Within r2SCAN+rVV10, monoclinic RhTeI (C2/m) is found to have an electrons per atom (filled shells, Rh 4d) of 8.3, a band centre from the valence band top (filled shells, Rh 4d) of -2.40 eV, an electrons per atom (filled shells, Te 5s) of 1.8, a band centre from the valence band top (filled shells, Te 5s) of -11.43 eV, an electrons per atom (filled shells, Te 5p) of 4.0 and a band centre from the valence band top (filled shells, Te 5p) of -3.17 eV.
BaCaMg2Ga2 (P-3m1) was studied in r2SCAN, where its electrons per atom (filled shells, Ba 5p) equals 6.0, its band centre from the Fermi level (filled shells, Ba 5p) equals -14.02 eV, its electrons per atom (filled shells, Ga 4s) equals 1.7, its band centre from the Fermi level (filled shells, Ga 4s) equals -5.90 eV, its electrons per atom (filled shells, Ga 4p) equals 3.5 and its band centre from the Fermi level (filled shells, Ga 4p) equals -1.34 eV.
monoclinic Cu2RhNi2 (C2/m) was studied in r2SCAN, where its electrons per atom (filled shells, Ni 3d) equals 8.8, its band centre from the Fermi level (filled shells, Ni 3d) equals -1.97 eV, its electrons per atom (filled shells, Rh 4d) equals 8.5, its band centre from the Fermi level (filled shells, Rh 4d) equals -2.82 eV, its electrons per atom (filled shells, Cu 3d) equals 9.7 and its band centre from the Fermi level (filled shells, Cu 3d) equals -2.98 eV.
Ti3AlN2 MAX phase was studied in r2SCAN, where its electrons per atom (filled shells, Al 3p) equals 2.3, its band centre from the Fermi level (filled shells, Al 3p) equals -2.94 eV, its electrons per atom (filled shells, Ti 3d) equals 2.7, its band centre from the Fermi level (filled shells, Ti 3d) equals -2.92 eV, its electrons per atom (filled shells, N 2p) equals 4.1 and its band centre from the Fermi level (filled shells, N 2p) equals -5.56 eV.
Within r2SCAN, monoclinic Cd3K2F8 (C2/m) is found to have an electrons per atom (filled shells, K 3p) of 6.0, a band centre from the valence band top (filled shells, K 3p) of -9.73 eV, an electrons per atom (filled shells, Cd 4d) of 10, a band centre from the valence band top (filled shells, Cd 4d) of -4.83 eV, an electrons per atom (filled shells, F 2p) of 5.8 and a band centre from the valence band top (filled shells, F 2p) of -1.48 eV.
PdAg2Zn3 (P4/mmm) was studied in r2SCAN, where its electrons per atom (filled shells, Pd 4d) equals 9.6, its band centre from the Fermi level (filled shells, Pd 4d) equals -3.30 eV, its electrons per atom (filled shells, Ag 4d) equals 9.9, its band centre from the Fermi level (filled shells, Ag 4d) equals -5.42 eV, its electrons per atom (filled shells, Zn 3d) equals 10 and its band centre from the Fermi level (filled shells, Zn 3d) equals -7.71 eV.
tetragonal SnZn3Ag4Ba2 (P-4m2) was studied in r2SCAN, where its electrons per atom (filled shells, Sn 5s) equals 1.7, its band centre from the Fermi level (filled shells, Sn 5s) equals -7.21 eV, its electrons per atom (filled shells, Sn 5p) equals 3.6 and its band centre from the Fermi level (filled shells, Sn 5p) equals -2.30 eV.
Within r2SCAN+rVV10, monoclinic PuU2K2Se6 (C2/m) is found to have an electrons per atom (filled shells, K 3p) of 6.0, a band centre from the valence band top (filled shells, K 3p) of -14.57 eV, an electrons per atom (filled shells, U 6d) of 2.2, an electrons per atom (filled shells, U 5f) of 3.0, a band centre from the valence band top (filled shells, U 5f) of -0.69 eV and an electrons per atom (filled shells, Pu 6d) of 2.0.
Within r2SCAN, Ca2AuP (Amm2) is found to have an electrons per atom (filled shells, Au 5d) of 9.8, a band centre from the Fermi level (filled shells, Au 5d) of -4.55 eV, an electrons per atom (filled shells, P 3p) of 4.8 and a band centre from the Fermi level (filled shells, P 3p) of -1.84 eV.
Ca(PF6)F (P-1) was studied in r2SCAN, where its electrons per atom (filled shells, P 3p) equals 0.8, its band centre from the valence band top (filled shells, P 3p) equals -5.92 eV, its electrons per atom (filled shells, F 2p) equals 5.6 and its band centre from the valence band top (filled shells, F 2p) equals -2.33 eV.
Within r2SCAN, cubic Ga2Sc6CN (Fm-3m) is found to have an electrons per atom (filled shells, Sc 3d) of 1.7, a band centre from the Fermi level (filled shells, Sc 3d) of -2.30 eV, an electrons per atom (filled shells, Ga 4s) of 1.3, a band centre from the Fermi level (filled shells, Ga 4s) of -6.50 eV, an electrons per atom (filled shells, Ga 4p) of 2.9 and a band centre from the Fermi level (filled shells, Ga 4p) of -1.83 eV.
Within r2SCAN, orthorhombic Zn10Co2Sc (Cmcm) is found to have an electrons per atom (filled shells, Sc 3d) of 2.2, a band centre from the Fermi level (filled shells, Sc 3d) of -1.79 eV, an electrons per atom (filled shells, Co 3d) of 8.1, a band centre from the Fermi level (filled shells, Co 3d) of -1.91 eV, an electrons per atom (filled shells, Zn 3d) of 10 and a band centre from the Fermi level (filled shells, Zn 3d) of -7.66 eV.